[r²SCAN] O8Pd3Sb [R-3m, rhombohedral]: permittivity at 633 nm (ε1) = 9.5, permittivity at 633 nm (ε2) = 0.66
[r²SCAN] PdIn2 [Fm-3m]: permittivity at 633 nm (ε1) = -10, permittivity at 633 nm (ε2) = 8.2
[r²SCAN] AlAuHo [Pnma, orthorhombic]: permittivity at 633 nm (ε1) = -3.6, permittivity at 633 nm (ε2) = 18
[r²SCAN] ordered LaNi2In0.5Al0.5 [P-3m1, trigonal]: permittivity at 633 nm (ε1) = -4.1, permittivity at 633 nm (ε2) = 19
[r²SCAN] NbW7 [P4/mmm]: permittivity at 633 nm (ε2) = 26
[r²SCAN] Ag2Y6Zn [Immm, orthorhombic]: permittivity at 633 nm (ε1) = -4.3, permittivity at 633 nm (ε2) = 16
[r²SCAN] AlMg3Pd2Y3 [P-62m, hexagonal]: permittivity at 633 nm (ε1) = -8.0, permittivity at 633 nm (ε2) = 20
[r²SCAN] Nb3PTe3 [P63/m, hexagonal]: permittivity at 633 nm (ε1) = 6.0, permittivity at 633 nm (ε2) = 13
[r2SCAN+rVV10] La4PSb2Se [P2/m, monoclinic]: permittivity at 633 nm (ε1) = 8.1, permittivity at 633 nm (ε2) = 7.5
[r²SCAN] CuGaTi [P-6m2, hexagonal]: permittivity at 633 nm (ε1) = 2.0, permittivity at 633 nm (ε2) = 18
[r²SCAN] Sc5CN4 [I4/m]: permittivity at 633 nm (ε1) = 2.9, permittivity at 633 nm (ε2) = 6.8
[r²SCAN] TiMnRhPt [F-43m]: permittivity at 633 nm (ε1) = 6.3, permittivity at 633 nm (ε2) = 18
[r²SCAN] LaAuGa [C2/m]: permittivity at 633 nm (ε1) = -1.4, permittivity at 633 nm (ε2) = 18
[r²SCAN] Au2Sb [C2/m, monoclinic]: permittivity at 633 nm (ε1) = -13, permittivity at 633 nm (ε2) = 22
[r²SCAN] Ruddlesden-Popper distrontium iridium tetroxide: permittivity at 633 nm (ε1) = 6.3, permittivity at 633 nm (ε2) = 0.96
[r²SCAN] GaGeRh [F-43m, cubic]: permittivity at 633 nm (ε1) = -4.6, permittivity at 633 nm (ε2) = 8.7
[r²SCAN] AuGa2Pd3 [Ibam, orthorhombic]: permittivity at 633 nm (ε1) = -7.8, permittivity at 633 nm (ε2) = 22
[r²SCAN] Al2Ge2Sr3 [C2/m, monoclinic]: permittivity at 633 nm (ε1) = 5.9, permittivity at 633 nm (ε2) = 12
[r²SCAN] AgAu5In2 [Pbam]: permittivity at 633 nm (ε1) = -17, permittivity at 633 nm (ε2) = 13
[r²SCAN] Hf2Zn3Zr [P4/mmm, tetragonal]: permittivity at 633 nm (ε1) = 6.6, permittivity at 633 nm (ε2) = 27
[r²SCAN] Pt3Sb2 [Ibam, orthorhombic]: permittivity at 633 nm (ε1) = -4.6, permittivity at 633 nm (ε2) = 21
[r²SCAN] B2CuRh5Y2 [P4/mbm, tetragonal]: permittivity at 633 nm (ε1) = -1.9, permittivity at 633 nm (ε2) = 22
[r²SCAN] Ir2La3PdSn3 [P-62m, hexagonal]: permittivity at 633 nm (ε1) = 5.3, permittivity at 633 nm (ε2) = 19
[r2SCAN+rVV10] Ge2La2Te [R-3m, rhombohedral]: permittivity at 633 nm (ε1) = -2.7, permittivity at 633 nm (ε2) = 13
[r²SCAN] Cu5ScSn2 [P4/mmm, tetragonal]: permittivity at 633 nm (ε1) = -9.0, permittivity at 633 nm (ε2) = 23
[r²SCAN] CaCuGa4Ni2 [R-3m, rhombohedral]: permittivity at 633 nm (ε1) = -2.8, permittivity at 633 nm (ε2) = 11
[r²SCAN] ScHfGaGe3 [Amm2]: permittivity at 633 nm (ε1) = 2.8, permittivity at 633 nm (ε2) = 24
[r2SCAN+rVV10] titanium(IV) selenide (TiSe2) [P63mc, hexagonal]: permittivity at 633 nm (ε1) = -0.74, permittivity at 633 nm (ε2) = 8.7
[r²SCAN] B6Cr2V [P6/mmm, hexagonal]: permittivity at 633 nm (ε1) = -4.4, permittivity at 633 nm (ε2) = 23
[r²SCAN] BaAg6Ge2 [P4/mmm]: permittivity at 633 nm (ε1) = -3.8, permittivity at 633 nm (ε2) = 17